Simulation summary

Within HSE06 + SOC, holes in Hg3BeS4 (I-42m, tetragonal) is found to have a Seebeck coefficient at 600 K and a carrier concentration of 1e+18 cm⁻³ of 676 μV K⁻¹, a Seebeck coefficient at 600 K and a carrier concentration of 1e+19 cm⁻³ of 479 μV K⁻¹, a Seebeck coefficient at 600 K and a carrier concentration of 1e+20 cm⁻³ of 289 μV K⁻¹ and a Seebeck coefficient at 600 K and a carrier concentration of 1e+21 cm⁻³ of 135 μV K⁻¹.
Within r²SCAN, the (101) surface of Ca2Eu2In2N (I41/amd) is found to have a work function of 2.61 eV.
Within perturbation theory (r²SCAN), LaCo4Sn3Sb9 (R3) (temperature: 300, bands: hse06, carriers: electrons, doping: 19) is found to have an electronic dielectric constant supplied to AMSET of 33.4.
RbCuScSe3 (Cmcm) was studied in r²SCAN+rVV10, where its EFG Vzz (Rb) equals 3.48 ×10²¹ V/m², its rubidium electric field gradient (EFG) asymmetry parameter equals 0.66, its Rb quadrupolar coupling constant CQ (absolute value) equals 11.2 MHz, its highest Rb NQR frequency equals 6.01 MHz, its EFG Vzz (Cu) equals -2.98 ×10²¹ V/m² and its copper electric field gradient (EFG) asymmetry parameter equals 0.57.
Within HSE, Al3PAs2 (Imm2, orthorhombic) (under an applied pressure of 8 GPa) is found to have a calculated bandgap energy of 1.96 eV.
Within r²SCAN with HSE06 band edges, a native N interstitial (N_i) in Al17O21N3 (P1, triclinic) (remark: further charges may be stable) is found to have a trap level Et − Ev (+1/0) of 2.27 eV and a trap depth Ec − Et (+1/0) of 3.59 eV.
Within r²SCAN+rVV10, Ba8AgO2 (C2/c, monoclinic) is found to have a stiffness coefficient c11 of 17.4 GPa, a stiffness coefficient c12 of 9.6 GPa, a stiffness coefficient c13 of 6.1 GPa, a stiffness coefficient c22 of 16.0 GPa, a stiffness coefficient c23 of 6.4 GPa and a stiffness coefficient c33 of 14.3 GPa.
Within r²SCAN, Cr and Nb on each other's sites in CrNb4S8 (P63/mmc, hexagonal) (charge: 0) is found to have an energy required to interchange two atoms on nearby lattice sites of 1.80 eV.
Hf5Ge2Si2 (Cmce, orthorhombic) was studied in r²SCAN, where its shortest Si–Si bond length equals 2.50 Å, its minimum Hf–Si interatomic distance equals 2.73 Å and its minimum Hf–Ge interatomic distance equals 2.74 Å.
Te vacancy in Ag2GeTe2S (Cmc21) (in the growth that favours it most) was studied in r²SCAN+rVV10 with HSE06 band edges (remark: further charges may be stable), where its formation energy (EF = Eg/2) equals 1.02 eV.
Within r²SCAN, Sr3P3N7 (P2/c, monoclinic) (absolute temperature 300 K) is found to have a 50% thermal conductivity accumulation frequency at 100 nm grain size of 75 cm-1 and a 90% thermal conductivity accumulation frequency at 100 nm grain size of 523 cm-1.
Sr2MnPt3As4 (P-4m2, tetragonal) was studied in r²SCAN, where its per-atom electron population of the occupied Mn(3d) states equals 5.5, its occupied Mn 3d band center relative to the Fermi level equals -3.40 eV, its per-atom electron population of the occupied Pt(5d) states equals 9.0, its occupied Pt 5d band center relative to the Fermi level equals -3.67 eV, its per-atom electron population of the occupied As(4s) states equals 1.7 and its occupied As 4s band center relative to the Fermi level equals -11.53 eV.
Within r²SCAN+rVV10, non-crystalline As26Se69S5 (at.%) (remark: a learned potential made the glass) is found to have a harmonic phonon specific heat at 100 K of 0.231 J/(g K), a harmonic phonon specific heat at 150 K of 0.273 J/(g K), a harmonic phonon specific heat at 200 K of 0.295 J/(g K), a harmonic phonon specific heat at 250 K of 0.306 J/(g K), a harmonic phonon specific heat at 300 K of 0.313 J/(g K) and a harmonic phonon specific heat at 400 K of 0.320 J/(g K).
Within r²SCAN, CoTa3S6 (P6322, hexagonal) is found to have a formation energy per atom of -1.16 eV atom⁻¹.
Within r²SCAN, CaLaRh2N2 (P-4m2, tetragonal) is found to have a reflectivity (450 nm) of 51 %, a reflectivity (550 nm) of 52 %, a reflectivity (633 nm) of 53 % and a reflectivity (650 nm) of 54 %.
Within rVV10, TiNbSe4 (P2/m) (+1% biaxial strain in the (001) plane) is found to have a calculated bandgap energy of 0.00 eV.
Within r²SCAN, PbVOF5 (Pbcm, orthorhombic) is found to have an E_hull of 0.0 meV/atom, a cohesive energy Ec of 4.64 eV atom⁻¹, a mass per unit volume of 5.50 g/cm3 and a DFT+SOC formation energy of -2.752 eV atom⁻¹.
Sc5MgNi4 (P4/mmm) was studied in r²SCAN (remark: metallic, and in good metals electrons carry most of the heat), where its Pugh's ratio B/G equals 2.06, its longitudinal acoustic velocity equals 5.48 km s⁻¹, its vt equals 2.97 km s⁻¹, its average acoustic velocity equals 3.32 km s⁻¹, its Debye temperature (ΘD) equals 383 K and its minimum phonon thermal conductivity equals 0.95 W/m-K.
InSiSe3 (P-31m) (wavelength: 470, thickness: 400, diameter: 20, bias: 0.8, gap: HSE06, bands: semilocal, shift: -0.28) was studied in HSE06, with r²SCAN's spin-orbit correction and a shift set by hand (remark: with an input set by hand), where its calculated photodiode band gap equals 1.34 eV.
BSCl (P21/m) was studied in HSE06+D3, where its calculated minimum vertical band gap equals 3.406 eV.
Within r²SCAN+U, Rb2Ni2TeO6 (C2/m, monoclinic) (absolute temperature 600 K) is found to have an a-axis lattice thermal conductivity of a single 100 nm grain of 1.9 W/m-K, a b-axis lattice thermal conductivity of a single 100 nm grain of 1.9 W/m-K and an intragranular κ_lat along the c axis (grain size 100 nm) of 1.1 W/m-K.
BaMgCuAs2 (I-4m2) was studied in r²SCAN, where its mean atomic volume equals 23.1 Å3/atom.
Within HSE, a substitutional Sc impurity at the Hf site (ScHf) in non-crystalline O66.67Hf16.67Si16.67 (averaged over sites) (remark: this method missed its lab check; a learned potential made the glass; only 1 of 6 sites gave a value) is found to have an E_vert(-1→0) referenced to the valence band maximum of 0.10 eV and an E_CBM − ε_vert(-1→0) of 5.82 eV.
Y5CS5 (C2/m, monoclinic) was studied in r²SCAN, where its average DOS within approximately ±0.4 eV of the Fermi level equals 0.200 states/eV per atom.